DFT results

Calculations on the (110) surface of RuFe2Al3 (space group P4/mmm) (4.1 Å film) with HSE06 yield a net magnetic moment μ of 0.9 μ_B/atom.